DFT results

r2SCAN with the coupling to phonons gives the lithium niobium boride LiNbB<sub>4</sub> (Immm) (spin-orbit: if heavy) an electronic heat capacity coefficient calculated with r2SCAN, after any correction for spin-orbit interaction of 3.65 mJ/(mol K²).
DFT-HSE06 predicts that a missing hafnium atom in lanthanum copper hafnium nitride LaCuHf<sub>2</sub>N<sub>4</sub> (Cmcm) has a (3-/4-) thermodynamic transition level above the valence band edge of 0.86 eV and a (3-/4-) thermodynamic transition level below the conduction band edge of 0.15 eV.
BLYP predicts that silicon at the gallium position (site 3 of 4) in indium gallium phosphide InGa<sub>2</sub>P<sub>3</sub> (P3m1) (1-in-12 replacement) (remark: doubtful: it includes the strain energy of another functional's geometry) has a substitution energy E<sub>sub</sub> of 1.3 eV.
r2SCAN+rVV10 gives the cadmium zinc telluride Cd<sub>2</sub>ZnTe<sub>3</sub> (Cc) a mean atomic volume of 32 Å3/atom.
DFT-r2SCAN gives CaPd4Ga2 (P42/mnm) a density of states at the Fermi energy of 0.37 per eV per atom.
r2SCAN with HSE06 band edges predicts that niobium at the hafnium position in Hf<sub>3</sub>N<sub>2</sub>O<sub>3</sub> (Cm) (on the 2a site, fractional coordinates 0.05, 0, 0.68) has a N<sub>unpaired</sub> (q = +1) of 0.00, a N<sub>unpaired</sub> (q = 0) of 1, a N<sub>unpaired</sub> (q = -1) of 2 and a N<sub>unpaired</sub> (q = -3) of 0.00.
Boltzmann equation in PET-MAD, on a structure that the potential relaxed and DFT didn't gives the cesium silver indium telluride CsAgIn<sub>2</sub>Te<sub>4</sub> (C2/c) (temperature: 300) a MLIP-BTE ⟨κ<sub>lat</sub>⟩ at 300 K of 0.33 W m⁻¹ K⁻¹, a phonon thermal conductivity in the direction of highest conductivity at 300 K from Boltzmann transport calculations with an ML potential of 0.41 W m⁻¹ K⁻¹, a lattice contribution to the thermal conductivity at 300 K, minimized over direction (Boltzmann equation, ML interatomic potential) of 0.22 W m⁻¹ K⁻¹, a ratio of maximum to minimum directional lattice thermal conductivity at 300 K from the Boltzmann transport equation with a machine learning interatomic potential of 1.82, an isotopically pure mean κ<sub>L</sub> at 300 K (MLIP, BTE) of 0.33 W m⁻¹ K⁻¹ and a phonon ⟨Γ/ω⟩ at 300 K (MLIP, BTE) of 4.60 %.
AMSET without the carriers' screening of phonons (r2SCAN's bands fitted to HSE06's, with spin-orbit coupling) gives Rb<sub>2</sub>S<sub>3</sub>Si (C2/m) an AMSET-calculated hole mobility μ<sub>h</sub> at 600 K of 0.0 cm²/(V s), an AMSET-calculated p-type power factor maximized over carrier concentration at 600 K of 0.3 μW/(cm K²), a p-type Seebeck coefficient S (10¹⁹ cm⁻³, 600 K, AMSET) of 562 μV K⁻¹, a maximum p-type thermoelectric figure of merit at 600 K (assumed κ<sub>L</sub>) of 0.02, an AMSET-calculated p-type mobility at 600 K along the axis with the second-highest mobility of 0.0 cm²/(V s) and a hole POP scattering rate at 600 K (undoped crystal) of 1927.3 per ps.